Computed values

[TASK] LaSeCl (space group #216): E_onset (α = 10 μm⁻¹) = 4.232 eV, reflectance (589 nm) = 14.10 %, refractive index n (λ = 589 nm) = 2.202, Im(ñ) at 589 nm = 0.000, refractive index n (λ = 193 nm) = 2.445, Im(ñ) at 193 nm = 1.116
[HSE] LaBi2O4Cl (space group #123), +0.5% biaxial strain in the (001) plane: E_onset (α = 10 μm⁻¹) = 4.113 eV, reflectance (589 nm) = 15.59 %, refractive index n (λ = 589 nm) = 2.305, Im(ñ) at 589 nm = 0.000, refractive index n (λ = 193 nm) = 2.776, Im(ñ) at 193 nm = 1.269
[DD-RSH-CAM] SO3 (space group #14), +3% biaxial strain in the (001) plane: E_onset (α = 10 μm⁻¹) = 11.47 eV, reflectance (589 nm) = 4.137 %, refractive index n (λ = 589 nm) = 1.511, Im(ñ) at 589 nm = 0.000, refractive index n (λ = 193 nm) = 1.579, Im(ñ) at 193 nm = 0.000